Task: estimate the PBEsol result for In₂Si₂O₇ (C2/m) (biaxial ε_∥ = -4.5%, (010) plane).
Answer: energy relative to the unstrained cell 37.47 meV/atom and mean in-plane stress, positive in tension -10.65 GPa

Q: What does r2SCAN give for Pb2MgCdSn2Se6 (C2) (-1.5% biaxial strain in the (010) plane, other dimensions held)?
A: The energy relative to the unstrained cell is 5.177 meV/atom and the mean in-plane stress, positive in tension is -2.068 GPa.

Q: What does PBEsol give for the strontium vanadium oxide SrV₂O₆ (C2/m) (+2.4% (010) biaxial strain, out-of-plane dimension fixed)?
A: The energy relative to the unstrained cell is 4.512 meV/atom.

Task: estimate the GFN1-xTB (tight binding) result for InGa2Al2As5 (I-4m2) (+1.5% uniaxial strain along [110]).
Answer: energy relative to the unstrained cell 0.829 meV/atom and uniaxial stress, positive in tension 0.778 GPa

Task: estimate the PET-OMat-S (machine-learned potential) result for Co2Si (Fm-3m) (-1% biaxial strain in the (001) plane).
Answer: energy relative to the unstrained cell 2.265 meV/atom and mean in-plane stress, positive in tension -2.970 GPa

Q: What does r2SCAN give for CdZn₂S₂Se (C222) (biaxial ε_∥ = +1%, (001) plane)?
A: The energy relative to the unstrained cell is 1.425 meV/atom and the mean in-plane stress, positive in tension is 1.117 GPa.

Task: estimate the HSE12 result for Cu2Sb-type MnAlGe (P4/nmm) (biaxial ε_∥ = +1%, (110) plane) (remark: doubtful).
Answer: energy relative to the unstrained cell 1.901 meV/atom and mean in-plane stress, positive in tension 1.711 GPa

Q: What does SCAN+rVV10 give for ordered Cd₀.₅Hg₀.₂₅Zn₀.₂₅Se₀.₇₅S₀.₂₅ (Pmm2) (biaxial ε_∥ = -1.2%, (001) plane)?
A: The energy relative to the unstrained cell is 1.498 meV/atom and the mean in-plane stress, positive in tension is -0.717 GPa.

Task: estimate the PBEsol result for brownmillerite Sr₂In₂O₅ (Ima2) (+0.8% strain applied along the [100] axis).
Answer: energy relative to the unstrained cell 0.313 meV/atom and uniaxial stress, positive in tension 0.815 GPa

Task: estimate the r2SCAN+D3(BJ) result for chalcopyrite AgInS₂ (under +3% shear between [100] and [001]).
Answer: energy relative to the unstrained cell 1.326 meV/atom and shear stress 0.590 GPa

Q: What does PET-OMAD-S (machine-learned potential) give for In3GaP3Sb (Cm) (+1.5% uniaxial strain along [010])?
A: The energy relative to the unstrained cell is 1.107 meV/atom and the uniaxial stress, positive in tension is 0.966 GPa.

Task: estimate the PBEsol result for rock-salt MgO (uniaxial strain ∥ [001]: +2%, transverse dimensions constant).
Answer: energy relative to the unstrained cell 3.090 meV/atom and uniaxial stress, positive in tension 5.159 GPa

Q: What does r2SCAN give for c-BAs (+3% strain applied along the [001] axis)?
A: The energy relative to the unstrained cell is 10.11 meV/atom and the uniaxial stress, positive in tension is 7.933 GPa.

Task: estimate the r2SCAN result for A15 V₃Au (biaxial ε_∥ = +1.5%, (111) plane) (remark: doubtful).
Answer: energy relative to the unstrained cell 4.747 meV/atom

Q: What does PBEsol give for BeNaAgSiSe₄ (I4̄) (uniaxial strain ∥ [110]: -2.4%, transverse dimensions constant)?
A: The energy relative to the unstrained cell is 2.979 meV/atom and the uniaxial stress, positive in tension is -1.789 GPa.

Task: estimate the MACE-MPA-0 (machine-learned potential) result for rock-salt ZrN (Fm-3m) (-2.4% biaxial strain in the (111) plane, other dimensions held).
Answer: energy relative to the unstrained cell 26.95 meV/atom and mean in-plane stress, positive in tension -15.74 GPa

Task: estimate the r2SCAN-L result for the mercury telluride HgTe (F4̄3m) (biaxial ε_∥ = -2%, (110) plane).
Answer: energy relative to the unstrained cell 5.135 meV/atom and mean in-plane stress, positive in tension -1.112 GPa

Q: What does PBEsol give for Ag₃PS₄ (Pmn2₁) (-3.6% strain applied along the [010] axis)?
A: The energy relative to the unstrained cell is 2.923 meV/atom and the uniaxial stress, positive in tension is -1.266 GPa.

Q: What does r2SCAN give for Zn7S5SeTe (R3m) (+1% uniaxial strain along [0001])?
A: The energy relative to the unstrained cell is 0.694 meV/atom and the uniaxial stress, positive in tension is 1.099 GPa.

Task: estimate the PET-OMAD-S+D3(BJ) (machine-learned potential) result for ordered Al₀.₅Ga₀.₅N (R3m) (biaxial ε_∥ = -1.6%, (0001) plane).
Answer: energy relative to the unstrained cell 8.016 meV/atom and mean in-plane stress, positive in tension -7.659 GPa

Task: estimate the HSE06 result for WC-type NbN (P-6m2) (-2% uniaxial strain along [11-20]).
Answer: energy relative to the unstrained cell 7.958 meV/atom and uniaxial stress, positive in tension -12.26 GPa

Task: estimate the PET-OMAD-S (machine-learned potential) result for Nb₂SiC (P6₃/mmc) (biaxial ε_∥ = +2%, (0001) plane).
Answer: energy relative to the unstrained cell 8.728 meV/atom and mean in-plane stress, positive in tension 5.063 GPa

Q: What does PBEsol give for monoclinic Cu₂SiS₃ (Cc) (+2.4% strain applied along the [001] axis)?
A: The energy relative to the unstrained cell is 3.186 meV/atom and the uniaxial stress, positive in tension is 2.523 GPa.

Task: estimate the r2SCAN result for CaS (P63/mmc) (+1% uniaxial strain along [11-20]).
Answer: energy relative to the unstrained cell 0.619 meV/atom and uniaxial stress, positive in tension 0.918 GPa

Q: What does PBEsol give for ordered GeS₀.₂₅Se₀.₂₅Te₀.₅ (R3m) (-1.5% (0001) biaxial strain, out-of-plane dimension fixed)?
A: The energy relative to the unstrained cell is 4.685 meV/atom and the mean in-plane stress, positive in tension is -2.217 GPa.

Task: estimate the PET-OMAD-S (machine-learned potential) result for Li12As2BiP (Imm2) (-2.4% uniaxial strain along [010]).
Answer: energy relative to the unstrained cell 2.794 meV/atom and uniaxial stress, positive in tension -2.321 GPa

Task: estimate the r2SCAN result for chalcopyrite AgAlSe₂ (uniaxial strain ∥ [100]: +2%, transverse dimensions constant).
Answer: energy relative to the unstrained cell 2.362 meV/atom and uniaxial stress, positive in tension 1.521 GPa

Task: estimate the PET-MAD-S 1.6 (machine-learned potential) result for the niobium sulfide NbS (P6̄m2) (+2% (101̄0) biaxial strain, out-of-plane dimension fixed).
Answer: energy relative to the unstrained cell 15.26 meV/atom and mean in-plane stress, positive in tension 7.292 GPa

Task: estimate the LDA result for zinc-blende CdSe (F-43m) (+1.5% uniaxial strain along [110]).
Answer: energy relative to the unstrained cell 0.906 meV/atom and uniaxial stress, positive in tension 0.699 GPa

Task: estimate the PET-OMAD-S (machine-learned potential) result for β-SnS (Cmcm) (biaxial ε_∥ = +1%, (001) plane).
Answer: energy relative to the unstrained cell 0.921 meV/atom and mean in-plane stress, positive in tension 0.623 GPa

Task: estimate the PBEsol result for the potassium tantalum oxide KTaO₃ (Pm3̄m) (biaxial ε_∥ = -0.5%, (110) plane).
Answer: energy relative to the unstrained cell 0.922 meV/atom and mean in-plane stress, positive in tension -2.079 GPa

Q: What does r2SCAN give for ordered MgSnP₁.₅As₀.₅ (C2) (biaxial ε_∥ = +2.25%, (001) plane)?
A: The energy relative to the unstrained cell is 7.800 meV/atom and the mean in-plane stress, positive in tension is 2.137 GPa.